stannite-type Cu2MgSnSe4 / DFT (r2SCAN) / volume of the conventional unit cell (Z = 2): 384.2 Å³
Hf2Ge (I4/mcm) / DFT-LDA / volume of the conventional unit cell: 219.6 Å³ / number of atoms in the cell: 12 / volume per atom: 18.30 Å³